1. Mo2S3 on SiGe(110): r2SCAN with HSE06 band edges (remark: this method failed its lab check) Φ_Bn 0.58 eV, Φ_Bp 0.46 eV
2. R-3m As(0001) on P63/mmc WS2(0001): r2SCAN+rVV10 with HSE06 band edges (remark: this method failed a lab check: a barrier's change between two metals on one substrate) Φ_Bn 0.40 eV, Φ_Bp 1.11 eV
3. TiN(001) bonded to β-YF3-structured YF3(010): r2SCAN+rVV10 with HSE06 band edges Φ_Bn 2.24 eV
4. Ni2Ga3 on InP(110): r2SCAN with HSE06 band edges (remark: this method failed its lab check) Φ_Bn 0.39 eV, Φ_Bp 0.95 eV
5. LaSi2/SiGe(100): r2SCAN with HSE06 band edges Φ_Bn 0.95 eV, Φ_Bp 0.08 eV
6. monoclinic Ir4Si5(001)/hexagonal GaN(10-10): r2SCAN+rVV10 with HSE06 band edges (remark: this method failed a lab check: a barrier's change between two metals on one substrate) Φ_Bn 0.967 eV, Φ_Bp 2.23 eV
7. ZrSi2-type HfGe2(001)/tetragonal ZnF2(100): r2SCAN+rVV10 with HSE06 band edges (remark: this method failed a lab check: a barrier's change between two metals on one substrate) Φ_Bn 0.673 eV, Φ_Bp 5.48 eV